Simulation summary

ZnP₂ in Pna2₁, no. 33
functional: mBJ
median energy of the optical transitions: 5.384 eV

Ca₂SnS₄ in Cmmm, no. 65
functional: r²SCAN+rVV10
energy of formation: -1.6 eV per atom

Ba₃Sr₅Ti₈O₂₄ in P4/mmm, no. 123
functional: HSE06 hybrid DFT
calculated band gap: 3.3 eV

InₓGa₁₋ₓAs (x = 0.375)/InₓAl₁₋ₓAs (x = 0.25) heterojunction on a (001) In₀.₂₅Al₀.₇₅As substrate
functional: HSE06 + spin-orbit coupling
electron barrier from the first layer into the second: 0.726 eV
hole barrier from the first layer into the second: 0.439 eV
calculated first layer's gap: 0.764 eV
calculated second layer's gap: 1.93 eV

Fe₃Co₄Al in P4/mmm, no. 123
functional: r2SCAN meta-GGA
wavelength (dip in reflectance): 450 nm
reflectance (dip in reflectance): 54 %

Hf₃Zr₅N₂ in Ibam, no. 72
functional: r2SCAN meta-GGA
interband ε2 (3 eV): 11
interband ε2 (5 eV): 7.9

quadruple perovskite SrCu3Fe4O12 in Im-3, (211) surface, ending in O over SrFe (out of SrCuFe2), O, O and O and, on the other side, ending in O over CuFe (out of SrCuFe2) and O
functional: r2SCAN meta-GGA
mean surface energy: 1.14 J/m²
mean tensile surface stress averaged over directions: 0.4 N/m

C₆H₈Cl₂O₄Pb₂ in P2₁/c, no. 14
functional: r²SCAN shifted to the HSE06 gap + spin-orbit coupling
onset of direct absorption at 1 per μm: 4.50 eV
calculated onset above band gap: 0.14 eV
onset of direct absorption at 10 per μm: 4.56 eV
direct absorption at 589 nm: 0.00 per μm
efficiency of an ideal solar cell 0.5 μm thick by direct absorption: 0.0 %

Ce3Pd3Bi4 in I-43d
functional: r²SCAN+rVV10
states at the Fermi level: 0.86 per eV per atom

Sr3PdPt6B2 in R-3m
functional: r2SCAN meta-GGA
states at the Fermi level per eV per atom of its element (Sr 4d): 0.16
states at the Fermi level per eV per atom of its element (Pd 4d): 0.11
states at the Fermi level per eV per atom of its element (Pt 5d): 0.094
states at the Fermi level per eV per atom of its element (B 2p): 0.17

U₃TiGe₅ in P6₃/mcm, no. 193
functional: DFT (PBEsol)
plasma energy (carriers by spin, majority): 1.1 eV
states at Fermi level (carriers by spin, majority): 0.94 per eV per atom
electron phonon coupling lambda (carriers by spin, majority): 0.20
transport electron phonon coupling (carriers by spin, majority): 0.20
plasma energy (carriers by spin, minority): 1.3 eV
states at Fermi level (carriers by spin, minority): 0.66 per eV per atom

perovskite YTiO₃, W-on-Ti substitution (WTi), 1 in 8
functional: HSE06 hybrid DFT
remark: doubtful: it includes the strain energy of another functional's geometry
substitution energy: 5.3 eV

Ti₂NbSi₆ in C222, no. 21
functional: r2SCAN meta-GGA
mean Bader basin volume (Ti): 9.7 Å³
mean Bader basin volume (Nb): 13.8 Å³
mean Bader basin volume (Si): 15.7 Å³

C₄H₁₈CaCl₂O₈ in C2/c, no. 15
functional: r²SCAN+rVV10
bulk over shear modulus: 2.42
longitudinal sound speed: 4.48 km/s
transverse sound speed: 2.31 km/s
mean sound speed: 2.59 km/s
Debye temperature: 371 K
minimum lattice thermal conductivity: 1.2 W/(m K)

CuAu-I ordered InGaAs₂, Te–vacancy defect pair (TeAs–VIn), an ordered alloy
functional: HSE06 hybrid DFT
remark: v_In can rearrange into a lower defect
binding energy (positive if they attract) (Fermi level at the valence band's top): 0.78 eV
binding energy (positive if they attract) (Fermi level at mid-gap): 0.95 eV
binding energy (positive if they attract) (Fermi level at the conduction band's bottom): 1.28 eV
binding energy (positive if they attract) (between neutral defects): 1.41 eV

Cs₂NaCuF₆ in Fm-3m, no. 225
functional: r2SCAN meta-GGA
mean electron mass: 6.50 electron masses

Sr₂CeNpS₆ in P2₁/c, no. 14
functional: r²SCAN+rVV10
site moments (Ce): 0.05 μB
site moments (Np): 2.89 μB

YPd₂Au₈ in C2/m, no. 12, (100) slab, 7.2 Å film
functional: PET-OMAD-S (machine-learned potential)
surface energy: 1.3 J/m²

Na₂YCl₅ in Cmcm, no. 63
functional: r²SCAN+rVV10
energy of formation: -2.4 eV per atom

ZrAuGe in P-6m2, no. 187
functional: HSE06 hybrid DFT
elastic constant C33: 174.2 GPa
elastic constant C44: 68.66 GPa
highest zone-centre vibration of the computed cell: 216.3 cm⁻¹
Poisson's ratio (Hill average): 0.341
longitudinal speed of sound in a polycrystal: 4.287 km/s
transverse speed of sound in a polycrystal: 2.105 km/s

Th₃Bi₂N₂ in C2/m, no. 12
functional: r²SCAN+rVV10
nearest neighbours (Th–N): 2.33 Å
nearest neighbours (Th–Bi): 3.20 Å

BaTeO₄ in P2₁/c, no. 14, hole-type charge carriers
functional: HSE06 + spin-orbit coupling
Seebeck coefficient at 900 K (doping 1e+18 per cm³): 813 μV/K
Seebeck coefficient at 900 K (doping 1e+19 per cm³): 615 μV/K
Seebeck coefficient at 900 K (doping 1e+20 per cm³): 417 μV/K
Seebeck coefficient at 900 K (doping 1e+21 per cm³): 223 μV/K

K₅Na₃Cl₈ in R-3m, no. 166
functional: HSE06 hybrid DFT
calculated band gap: 6.5 eV

Sr₂CuHfSe₅ in Cmc2₁, no. 36
functional: r²SCAN+rVV10
electrons per atom (filled shells, Cu 3d): 9.6
band centre from the Fermi level (filled shells, Cu 3d): -2.42 eV
electrons per atom (filled shells, Hf 5d): 2.6
electrons per atom (filled shells, Se 4p): 4.9
band centre from the Fermi level (filled shells, Se 4p): -2.43 eV

BaAg2O2 in I41/amd, F on O's site
functional: r²SCAN with HSE06 band edges
unpaired electrons (charge +1): 0.00
unpaired electrons (charge 0): 1
unpaired electrons (charge -1): 0.00

La2OTe2 in Ibam
functional: r2SCAN meta-GGA
remark: doubtful
mean electronic relative permittivity: 7.792
long-wavelength refractive index (mean over directions): 2.791

ringwoodite (Mg₂SiO₄), +3% biaxial strain in the (110) plane
functional: SCAN+rVV10
energy relative to the unstrained cell: 20.97 meV/atom
mean in-plane stress, positive in tension: 11.91 GPa

KInF₃ in C2/m, no. 12
functional: HSE06 hybrid DFT
calculated band gap: 3.9 eV

LuYMgSnO₆ in P2₁, no. 4
functional: r2SCAN meta-GGA
bulk modulus: 163 GPa

BaSm₂PtO₅ in P4/mbm, no. 127, Ba vacancy defect (VBa)
functional: r²SCAN with HSE06 band edges
remark: further charges may be stable
emission width at 300 K (electron capture at charge -1): 0.57 eV

VW6Mo5 in Immm
functional: r2SCAN meta-GGA
permittivity at 633 nm (ε1): 0.99
permittivity at 633 nm (ε2): 25

Ag₃NbSe₄ in P-43m, no. 215
functional: r²SCAN and r²SCAN+rVV10
electronic permittivity: 5.51
ionic permittivity: 0.37
refractive index: 2.35
birefringence: 0.000
reflectance below the gap: 0.162
electronic polarisability: 32.9 Å³ per formula unit